(001) ordered Ba0.5Sr0.5Nb2O6 surface [P4/mmm], half a plane of SrO2 termination above Nb2O4, from the bulk band edges / r²SCAN / surface ionization potential 5.93 eV
Rb4F3Br [Pmmm] / vdW-DF-cx / formation enthalpy -2.67 eV/atom
Li2CsSeBr [I4mm] / r²SCAN+rVV10 / energy above hull (E_hull) 63 meV per atom / crystal binding energy relative to isolated atoms 3.25 eV/atom / calculated density 3.80 g/cc
C3H3NO2S2 [P21/c] / r²SCAN+rVV10 / elastic stiffness constant C44 12.9 GPa / elastic stiffness constant C55 5.1 GPa / elastic stiffness constant C66 6.6 GPa / elastic stiffness constant C15 0.1 GPa / elastic stiffness constant C25 -3.0 GPa / elastic stiffness constant C35 10.0 GPa